Calculated properties

formula & space group & functional & average interband ε₂ between 800 and 2500 nm \\
\hline
NaCaRh$_4$Ge$_4$ & No. 123 & r²SCAN & 19 \\
Pt$_2$IrS$_6$ & No. 12 & r2SCAN+rVV10 & 8.8 \\